Calculated properties

r2SCAN+rVV10 predicts that a full-Heusler Co<sub>2</sub>MnGe(111)/fcc Cu(111) stack, fit 2 has a W<sub>sep</sub> of 3.50 J/m², a shortest interatomic distance across the interface of 2.28 Å and a Φ(film) − Φ(substrate) of -1.19 eV.
DFT (r2SCAN) predicts that Al<sub>2</sub>S<sub>3</sub> (space group Pna2<sub>1</sub>) has a density of 2.73 g cm⁻³, an energy relative to the most stable decomposition products of 60 meV atom⁻¹ and a cohesive energy (E<sub>coh</sub>) of 4.39 eV/atom. As measured, Al2S3 (P61) has a cohesive energy of 4.59 eV per atom (heats of formation). As measured, Al2S3 (wurtzite) has a density of 2550 kg/m³, or 2.55 g/cm³.
r2SCAN+rVV10 with HSE06 band edges gives Ni replacing Ga in InGaAlSb<sub>3</sub> (space group Imm2) an acceptor ionization energy (0/-) of 0.15 eV, an E<sub>c</sub> − ε(0/-) of 0.80 eV, an ε(-/2-) − E<sub>v</sub> of 0.74 eV and an E<sub>c</sub> − ε(-/2-) of 0.20 eV.
DFT (r2SCAN) gives HfNi2Zn (space group P63/mmc) a main component V<sub>zz</sub> of the EFG tensor at Hf of -13.0 ×10²¹ V/m², an EFG asymmetry parameter η at the Hf site of 0.00, an absolute value of eQV_zz/h at the hafnium nucleus of 1059 MHz, a maximum hafnium nuclear quadrupole resonance (NQR) frequency of 227 MHz, a main component V<sub>zz</sub> of the EFG tensor at Ni of -4.37 ×10²¹ V/m² and an EFG asymmetry parameter η at the Ni site of 0.00.
r2SCAN+rVV10 and r2SCAN gives SrS<sub>2</sub>O<sub>6</sub> (space group R3) (remark: signs depend on the cell's orientation) a piezoelectric tensor component e<sub>11</sub> of 0.00 C m⁻², a piezoelectric tensor component e<sub>14</sub> of 0.00 C m⁻², a piezoelectric tensor component e<sub>15</sub> of -0.01 C m⁻², a piezoelectric tensor component e<sub>22</sub> of 0.14 C m⁻², a piezoelectric tensor component e<sub>31</sub> of -0.03 C m⁻² and a piezoelectric tensor component e<sub>33</sub> of -0.08 C m⁻².
DFT (r2SCAN) predicts that Cu<sub>2</sub>ZnSnSe<sub>4</sub> (space group I-42m) has a vibrational Helmholtz free energy at 50 K of 25 meV atom⁻¹, a vibrational Helmholtz free energy at 100 K of 20 meV atom⁻¹, a vibrational Helmholtz free energy at 200 K of -3 meV atom⁻¹, a vibrational Helmholtz free energy at 298 K of -38 meV atom⁻¹, a vibrational Helmholtz free energy at 600 K of -187 meV atom⁻¹ and a vibrational Helmholtz free energy at 1000 K of -445 meV atom⁻¹.
DFT (r2SCAN) gives Hf<sub>4</sub>MnNiP<sub>2</sub> (space group Pm) a cell volume per atom of 16.5 A^3/atom.
r2SCAN+rVV10 gives C6H20CuN4O6 (space group P-1) a Bader partial charge averaged over N sites of -1.15 e, a Bader partial charge averaged over H sites of 0.32 e, a Bader partial charge averaged over Cu sites of 1.07 e, a Bader partial charge averaged over C sites of 0.80 e and a Bader partial charge averaged over O sites of -1.27 e.
SevenNet-0 (machine-learned potential) gives Ga4NAs3 (space group Amm2) a lowest Γ-point phonon frequency excluding acoustic modes (imaginary reported as negative) of 23.46 cm⁻¹.
DFT (r2SCAN) gives NiZr3S6 (space group R-3) a main component V<sub>zz</sub> of the EFG tensor at S of 4.03 ×10²¹ V/m², an EFG asymmetry parameter η at the S site of 0.43, an absolute value of eQV_zz/h at the sulfur nucleus of 6.77 MHz and a maximum sulfur nuclear quadrupole resonance (NQR) frequency of 3.49 MHz.
r2SCAN+rVV10 predicts that C<sub>20</sub>H<sub>14</sub>O<sub>10</sub>Zn (space group P-1) has a hole eff. mass (16° from [10−1]) of 4.1 m0, a hole eff. mass (22° from [1−11]) of 14 m0 and a hole eff. mass (19° from [111]) of 25 m0.
r2SCAN+rVV10 gives the 121Sb Mössbauer spectrum of La8Sb5As (space group I-4) an average isomer shift relative to InSb of 1.28 mm/s.
r2SCAN+U predicts that VO2 (space group I4/m) has an electron density-of-states effective mass of 4.5 m0, a N<sub>c</sub> at 300 K of 2.4e+20 cm⁻³, an energy distance to the next-lowest conduction band with the same spin orientation of 0.06 eV, a separation between the spin-up and spin-down conduction band minima of 0.82 eV, an effective mass of holes of 1.9 m0 and a hole DOS mass m<sub>dh</sub> of 1.9 m0.
DFT (r2SCAN) predicts that BaRuGaP (space group P4/nmm) has a product of resistivity and electron mean free path along the least favourable axis of 228 ×10⁻¹⁶ Ω m².
DFT (r2SCAN) gives YPt<sub>4</sub>CuAl<sub>2</sub> (space group R-3m) a main component V<sub>zz</sub> of the EFG tensor at Al of 2.34 ×10²¹ V/m², an EFG asymmetry parameter η at the Al site of 0.00, an absolute value of eQV_zz/h at the aluminum nucleus of 8.29 MHz and a maximum aluminum nuclear quadrupole resonance (NQR) frequency of 2.49 MHz.
DFT (r2SCAN) gives inverse spinel MgIn<sub>2</sub>O<sub>4</sub> (space group Imma) a bulk modulus B of 156 GPa.
vdW-DF-cx gives CaPbSe2 (space group P4/mmm) a ΔH<sub>f</sub> of -1.42 eV/atom.
DFT (r2SCAN) predicts that CdZn4Se5 (space group I-4m2) has a static dielectric constant ε<sub>0</sub> of 9.7.
DFT (r2SCAN) predicts that Sc<sub>2</sub>RhAg (space group P4/mmm) has an optical reflectivity R at 450 nm of 31 %, an optical reflectivity R at 550 nm of 35 %, an optical reflectivity R at 633 nm of 50 % and an optical reflectivity R at 650 nm of 52 %.
DFT (r2SCAN) gives Pr<sub>2</sub>PtO<sub>4</sub> (space group Cmce) (remark: 4f levels left out) a distance to the convex hull of 11 meV atom⁻¹, a density of 8.57 g cm⁻³ and a formation energy E<sub>f</sub> calculated with spin–orbit coupling (SOC) of -2.706 eV/atom.
DFT (r2SCAN) predicts that YZr<sub>2</sub>Ru<sub>3</sub> (space group P4/mmm) has a ΔH<sub>f</sub> of -0.62 eV/atom.
DFT (PBEsol) predicts that VNi<sub>2</sub>Si<sub>3</sub> (space group P-4m2) has a cell parameter a of 3.785 Å and a length of lattice vector c of 5.501 Å.
TM predicts that RhPtCu<sub>2</sub>Al<sub>2</sub> (space group Fmm2) has a theoretical band gap of 0.00 eV.
DFT (PBEsol) predicts that Lu<sub>2</sub>SnC (space group R-3m) has a density of 10.00 g cm⁻³, an energy relative to the most stable decomposition products of 7 meV atom⁻¹ and a total DOS at the Fermi energy of 0.34 per eV per atom.